[r²SCAN] La3Mg3IrIn2 in P-62m: electrons per atom (filled shells, In 5s) = 1.3, band centre from the Fermi level (filled shells, In 5s) = -5.24 eV, electrons per atom (filled shells, In 5p) = 2.7, band centre from the Fermi level (filled shells, In 5p) = -1.15 eV
[r2SCAN+rVV10] MgBeSi2P4 in I-4: shear modulus = 51 GPa, Young's modulus = 129 GPa
[r2SCAN+rVV10 with HSE06 band edges] triclinic HfZrO4(110) [baddeleyite (110)]/Sc2Si2O7(110): valence offset (film less substrate) = 0.524 eV, conduction offset (film less substrate) = -0.494 eV
[GAM] Co3Ni4Pt in P2/m: magnetic moment = 1.08 μB per atom
[Boltzmann equation in PET-MAD, on a structure that the potential relaxed and DFT didn't] Ag4Al3Ge3O12I in P-43n, temperature: 300: mean lattice thermal conductivity at 300 K by the Boltzmann equation in a learned potential = 1.35 W/(m K), lattice thermal conductivity in its best direction at 300 K by the Boltzmann equation in a learned potential = 1.35 W/(m K), lattice thermal conductivity in its worst direction at 300 K by the Boltzmann equation in a learned potential = 1.35 W/(m K), ratio of the best direction's lattice thermal conductivity to the worst's at 300 K by the Boltzmann equation in a learned potential = 1.00, mean lattice thermal conductivity with one isotope of each element at 300 K by the Boltzmann equation in a learned potential = 1.35 W/(m K), mean width of the phonons, as a share of their frequency, at 300 K by the Boltzmann equation in a learned potential = 4.52 %
[r²SCAN] Na4ThMo4O16 in I4_1/a: formation energy = -2.47 eV per atom
[r2SCAN+U] Ce4MoO10 in R-3m: mean Bader basin volume (Ce) = 14.7 Å³, mean Bader basin volume (Mo) = 11.2 Å³, mean Bader basin volume (O) = 12.1 Å³
[r²SCAN] La2PtGe2 in C2/m: elastic constant (C11) = 129 GPa, elastic constant (C12) = 51.0 GPa, elastic constant (C13) = 52.8 GPa, elastic constant (C22) = 145 GPa, elastic constant (C23) = 62.4 GPa, elastic constant (C33) = 117 GPa
[r2SCAN+rVV10] amorphous In-Sn-Ga-Zn-O (cation ratio In:Sn:Ga:Zn = 84:6:5:5) (remark: a learned potential made the glass): density = 6.77 g/cm³
[r2SCAN+rVV10 with HSE06 band edges] ordered AgAlTe0.5Se1.5 in C2, F substitutional on Se, 4c site at fractional coordinates (0.25, 0.27, 0.71), growth optimized for forming this defect: formation energy with Fermi level at valence band top (charge +1) = 0.76 eV, formation energy with Fermi level at valence band top (charge 0) = 2.55 eV, formation energy with Fermi level at valence band top (charge -1) = 3.53 eV
[r2SCAN+rVV10] KAg2PSe3S in Cm: band centre from the valence band top (filled shells, Se 4p) = -3.27 eV, electrons per atom (filled shells, S 3p) = 4.7, band centre from the valence band top (filled shells, S 3p) = -3.84 eV
[r²SCAN] CTeO5 in P2_1/c: volume = 15.9 Å³ per atom